Simulation summary

Calculations on intermetallic YMgGa (space group P-62m) with DFT (r2SCAN) yield a hull distance of 0.0 meV per atom, a cohesive energy per atom of 3.47 eV atom⁻¹, a N(EF) of 0.11 per eV per atom, a bare electronic specific heat coefficient γ of 0.75 mJ/(mol K²) and a calculated density of 4.50 g/cm^3.
With DFT (r2SCAN), we obtain for intermetallic ScPd3In2 (space group P-3m1) a hull distance of 4 meV per atom, a cohesive energy per atom of 4.30 eV atom⁻¹, a N(EF) of 0.43 per eV per atom, a bare electronic specific heat coefficient γ of 6.06 mJ/(mol K²) and a calculated density of 9.43 g/cm^3.
Calculations on TiTa2Ir (space group Ama2) with DFT (r2SCAN) yield a hull distance of 0.0 meV per atom, a cohesive energy per atom of 7.51 eV atom⁻¹, a N(EF) of 0.63 per eV per atom, a bare electronic specific heat coefficient γ of 5.96 mJ/(mol K²), a calculated density of 15.18 g/cm^3 and a DFT+SOC formation energy of -0.603 eV atom⁻¹.
With DFT (r2SCAN), we obtain for intermetallic Ca3MgGa3 (space group Cmcm) a hull distance of 40 meV per atom, a cohesive energy per atom of 2.79 eV atom⁻¹, a N(EF) of 0.59 per eV per atom, a bare electronic specific heat coefficient γ of 9.73 mJ/(mol K²) and a calculated density of 3.28 g/cm^3.
Calculations on intermetallic Gd2Ni2Sn (space group Cmmm) with DFT (r2SCAN) yield a hull distance of 34 meV per atom, a cohesive energy per atom of 4.66 eV atom⁻¹, a N(EF) of 0.67 per eV per atom, a bare electronic specific heat coefficient γ of 7.90 mJ/(mol K²), a calculated density of 8.89 g/cm^3 and a DFT+SOC formation energy of -0.546 eV atom⁻¹.
With DFT (r2SCAN), we obtain for Zr2CrB6 (zirconium chromium boride) (space group P6/mmm) a hull distance of 81 meV per atom, a cohesive energy per atom of 6.53 eV atom⁻¹, a N(EF) of 0.15 per eV per atom, a bare electronic specific heat coefficient γ of 3.15 mJ/(mol K²) and a calculated density of 5.75 g/cm^3.
Calculations on ThNi4Cd (space group F-43m) with DFT (r2SCAN) yield a hull distance of 6 meV per atom, a cohesive energy per atom of 4.59 eV atom⁻¹, a N(EF) of 0.40 per eV per atom, a bare electronic specific heat coefficient γ of 5.70 mJ/(mol K²), a calculated density of 10.79 g/cm^3 and a DFT+SOC formation energy of -0.332 eV atom⁻¹.
With r2SCAN+rVV10, we obtain for intermetallic Sr2PtBi2 (space group C2/m) a hull distance of 51 meV per atom, a cohesive energy per atom of 3.90 eV atom⁻¹, a N(EF) of 0.37 per eV per atom, a bare electronic specific heat coefficient γ of 4.30 mJ/(mol K²), a calculated density of 8.72 g/cm^3 and a DFT+SOC formation energy of -0.844 eV atom⁻¹.
With DFT (r2SCAN), we obtain for Y2CoCu3Ga4 (space group P-4m2) a hull distance of 19 meV per atom, a cohesive energy per atom of 4.06 eV atom⁻¹, a N(EF) of 0.40 per eV per atom, a bare electronic specific heat coefficient γ of 9.3 mJ/(mol K²) and a calculated density of 7.03 g/cm^3.
Calculations on Ba8In2Sn (space group Immm) with DFT (r2SCAN) yield a hull distance of 71 meV per atom, a cohesive energy per atom of 2.61 eV atom⁻¹, a N(EF) of 0.46 per eV per atom, a bare electronic specific heat coefficient γ of 11.9 mJ/(mol K²), a calculated density of 4.92 g/cm^3 and a DFT+SOC formation energy of -0.395 eV atom⁻¹.
With DFT (r2SCAN), we obtain for intermetallic SrLaPd4 (space group F-43m) a hull distance of 24 meV per atom, a cohesive energy per atom of 4.42 eV atom⁻¹, a N(EF) of 0.66 per eV per atom, a bare electronic specific heat coefficient γ of 9.36 mJ/(mol K²) and a calculated density of 9.00 g/cm^3.
Calculations on LiNi3Cl8 (lithium nickel chloride) (space group C2/m) with r2SCAN+U+rVV10 yield a hull distance of 57 meV per atom, a N(EF) of 0.63 per eV per atom, a bare electronic specific heat coefficient γ of 17.9 mJ/(mol K²) and a calculated density of 3.29 g/cm^3.
Calculations on Mn23B3C3 (space group R3m) with DFT (r2SCAN) yield a hull distance of 66 meV per atom, a cohesive energy per atom of 4.06 eV atom⁻¹, a N(EF) of 0.59 per eV per atom, a bare electronic specific heat coefficient γ of 40.6 mJ/(mol K²) and a calculated density of 7.04 g/cm^3.
Calculations on FeMo2Te4 (iron molybdenum telluride) (space group P1) with r2SCAN+rVV10 yield a hull distance of 64 meV per atom, a cohesive energy per atom of 4.05 eV atom⁻¹, a N(EF) of 0.15 per eV per atom, a bare electronic specific heat coefficient γ of 2.52 mJ/(mol K²), a calculated density of 7.21 g/cm^3 and a DFT+SOC formation energy of -0.194 eV atom⁻¹.
Calculations on LaNi3Pd2 (space group P6/mmm) with DFT (r2SCAN) yield a hull distance of 87 meV per atom, a cohesive energy per atom of 4.70 eV atom⁻¹, a N(EF) of 0.71 per eV per atom, a bare electronic specific heat coefficient γ of 10.08 mJ/(mol K²) and a calculated density of 9.15 g/cm^3.
Calculations on CaMgPd2Ga2 (space group P-3m1) with DFT (r2SCAN) yield a hull distance of 11 meV per atom, a cohesive energy per atom of 3.65 eV atom⁻¹, a N(EF) of 0.37 per eV per atom, a bare electronic specific heat coefficient γ of 5.22 mJ/(mol K²) and a calculated density of 6.05 g/cm^3.